Task: estimate the SevenNet-l3i5 (machine-learned potential) result for Au4Ag5In in C2/m.
Answer: volume of the conventional unit cell (20 atoms) 368.1 Å³ and volume per atom 18.40 Å³

Q: What does r2SCAN+U give for Mn2FeNbO6 in R3?
A: The volume of the conventional unit cell (hexagonal axes, Z = 3) is 335.1 Å³ and the volume per atom is 11.17 Å³.

Task: estimate the r2SCAN result for Ti2CoAl3 in P4mm.
Answer: volume of the conventional unit cell 87.22 Å³, number of atoms in the cell 6 and volume per atom 14.54 Å³

Q: What does r2SCAN+rVV10 give for double perovskite Ba2NiMoO6?
A: The volume of the conventional unit cell is 515.6 Å³ and the number of formula units Z is 4.

Q: What does PBEsol give for NiIn2 in Fm-3m?
A: The volume of the conventional unit cell is 230.4 Å³ and the number of formula units Z is 4.

Task: estimate the PET-OMat-S (machine-learned potential) result for Ta3W4Ag in Pm.
Answer: volume of the conventional unit cell 136.0 Å³ and number of formula units Z 1

Task: estimate the PET-OMat-S (machine-learned potential) result for Co2Pt2Ni in Imm2.
Answer: volume of the conventional unit cell 129.8 Å³ and number of atoms in the cell 10

Q: What does GFN1-xTB (tight binding) give for SiC in Imm2?
A: The volume of the conventional unit cell is 230.9 Å³ and the number of formula units Z is 10.

Q: What does PBEsol give for AuCu2GeTe4 in I-42m?
A: The volume of the conventional unit cell (16 atoms) is 429.2 Å³.

Q: What does r2SCAN give for EuSn2 in P-3m1 (remark: doubtful: it relaxed to a cell whose proportions differ from the given one's by over 8%)?
A: The volume of the conventional unit cell (Z = 1) is 94.10 Å³ and the volume per atom is 31.37 Å³.

Q: What does rVV10 give for V2Sn3Se10 in P-3m1?
A: The volume of the conventional unit cell (15 atoms) is 369.8 Å³.

Task: estimate the r2SCAN result for Ta5Bi in Cmmm.
Answer: volume of the conventional unit cell (12 atoms) 226.9 Å³

Task: estimate the r2SCAN result for Sc2Se3 in Fddd.
Answer: volume of the conventional unit cell (80 atoms) 1941 Å³ and volume per atom 24.26 Å³

Q: What does r2SCAN give for Lu2Mn3NiGa4 in C222 (remark: not the ground state; doubtful)?
A: The volume of the conventional unit cell is 346.2 Å³ and the number of atoms in the cell is 20.

Task: estimate the r2SCAN result for Rb2Pd2Pt in C2/m.
Answer: volume of the conventional unit cell 388.0 Å³, number of atoms in the cell 10 and volume per atom 38.80 Å³

Q: What does r2SCAN+U give for Sr2LaCuNi2Te2O12 in P2_1?
A: The volume of the conventional unit cell (40 atoms) is 508.4 Å³.

Q: What does HSE06 give for Cu12Ti4SiO16 in I23?
A: The volume of the conventional unit cell is 1292 Å³, the number of atoms in the cell is 66 and the volume per atom is 19.58 Å³.

Task: estimate the rev-vdW-DF2 result for Bi2Te3 in P-3m1.
Answer: volume of the conventional unit cell 178.9 Å³, number of atoms in the cell 5 and volume per atom 35.79 Å³

Task: estimate the PBE result for TiTaOs2 in P4/mmm.
Answer: volume of the conventional unit cell (8 atoms) 124.0 Å³ and volume per atom 15.50 Å³

Task: estimate the rSCAN result for GeSi5 in C222.
Answer: volume of the conventional unit cell (Z = 4) 493.0 Å³

Q: What does MS-B86bl give for TaNbAs2 in Pc?
A: The volume of the conventional unit cell (8 atoms) is 138.0 Å³ and the volume per atom is 17.25 Å³.

Q: What does PBEsol give for MoNb6In in Pm-3?
A: The volume of the conventional unit cell is 141.2 Å³ and the number of atoms in the cell is 8.

Q: What does r2SCAN give for Mg3OsH8 in P-3m1?
A: The volume of the conventional unit cell (12 atoms) is 105.1 Å³.

Q: What does PET-OMat-S (machine-learned potential) give for Fe7Ni in C2/m?
A: The volume of the conventional unit cell (16 atoms) is 183.8 Å³ and the volume per atom is 11.49 Å³.

Task: estimate the MACE-MPA-0 (machine-learned potential) result for ZrCuGe2 in P4/nmm.
Answer: volume of the conventional unit cell 134.3 Å³ and number of formula units Z 2

Q: What does r2SCAN give for Rb2Na2Pb4SbAs3 in Cm?
A: The volume of the conventional unit cell is 796.6 Å³ and the number of formula units Z is 2.

Q: What does r2SCAN+D4 give for Ga3S4 in C2/m?
A: The volume of the conventional unit cell (14 atoms) is 256.1 Å³.

Task: estimate the r2SCAN result for CaNiSi in P4/nmm.
Answer: volume of the conventional unit cell (6 atoms) 110.2 Å³

Q: What does r2SCAN give for CaMg6Ag4 in P-6m2?
A: The volume of the conventional unit cell is 236.7 Å³ and the number of atoms in the cell is 11.

Q: What does PBE give for Nd3V4Cd3 in I-4?
A: The volume of the conventional unit cell is 928.0 Å³, the number of atoms in the cell is 40 and the volume per atom is 23.20 Å³.

Q: What does HSE06 give for ZrGaSe in P4/nmm?
A: The volume of the conventional unit cell is 115.3 Å³ and the number of atoms in the cell is 6.

Q: What does GFN1-xTB (tight binding) give for delta-VN?
A: The volume of the conventional unit cell is 66.66 Å³, the number of formula units Z is 4 and the volume per atom is 8.333 Å³.